r²SCAN predicts that Ru₂ThSi₂ (I4/mmm, #139) has a nearest neighbours (Ru–Si) of 2.39 Å and a nearest neighbours (Th–Ru) of 3.22 Å.

r²SCAN predicts that Co2NiSi (P4/mmm) has a nearest neighbours (Co–Co) of 2.42 Å and a nearest neighbours (Ni–Si) of 2.42 Å.

r²SCAN predicts that ZnNi₈Si₂ (C2/m, #12) has a nearest neighbours (Ni–Si) of 2.26 Å and a nearest neighbours (Ni–Zn) of 2.38 Å.

r²SCAN predicts that Rh₃MgC (Pm-3m, #221) has a nearest neighbours (Rh–C) of 2.02 Å and a nearest neighbours (Mg–Rh) of 2.85 Å.